With r2SCAN, we obtain for BaMnAs2 (Amm2) a magnetic moment of 0.00 Bohr magnetons per atom.
Calculations on Na2SrZnSb2 (sodium strontium zinc antimonide) (P21/m, No. 11) with r2SCAN yield a magnetic moment of 0.00 Bohr magnetons per atom.
Calculations on intermetallic Ba5Zn2Ga3Pb (P-6m2, No. 187) with r2SCAN yield a magnetic moment of 0.00 Bohr magnetons per atom.
Calculations on Fe2CoPtB4 (iron cobalt platinum boride) (Pm, No. 6) with WC yield a magnetic moment of 0.12 Bohr magnetons per atom.